Simulation summary

B2 AuZn (space group Pm-3m), (100) surface, ending in half a plane of Zn over Au
functional: DFT (r2SCAN)
mean tensile surface stress (τ_11 + τ_22)/2: 1.4 N/m

YbZn₂As₂ (ytterbium zinc arsenide) (space group No. 164), (112̄1) surface, Zn-terminated, with As beneath
functional: DFT (r2SCAN)
mean tensile surface stress (τ_11 + τ_22)/2: 2.1 N/m